Calculated properties

MVS run on rhombohedral VMoF6 (R-3) finished: total magnetic moment = 5.00 μB per formula unit
r2SCAN+rVV10 run on monoclinic Ba3IrIn (P2_1/c) finished: total magnetic moment = 0.00 μB per formula unit
r2SCANh run on zinc blende ZnS (F-43m) finished: total magnetic moment = 0.00 μB per formula unit
r2SCAN+rVV10 run on ZrMoN2 (P63/mmc) finished: total magnetic moment = 0.00 μB per formula unit
LDA+U run on tetragonal Ca2TiVO6 (P4/mmm) (remark: another spin order may be lower) finished: total magnetic moment = 1.0 μB per formula unit
r2SCAN+rVV10 run on triclinic V9Te8 (P1) finished: total magnetic moment = 0.00 μB per formula unit
r²SCAN run on CdSn3Nb2O9 (Cm) finished: total magnetic moment = 0.00 μB per formula unit
r2SCAN+U run on monoclinic CaLaBiFeO6 (Pc) finished: total magnetic moment = 4.06 μB per formula unit
r²SCAN run on NaLaPdO3 (C2/m) finished: total magnetic moment = 0.00 μB per formula unit
r2SCAN+U run on LiMgVO4 (Cmcm) finished: total magnetic moment = 0.00 μB per formula unit
LDA run on L10 MnPd finished: total magnetic moment = 0.00 μB per formula unit
r²SCAN run on orthorhombic LuZr4Ga3 (Cmcm) finished: total magnetic moment = 0.00 μB per formula unit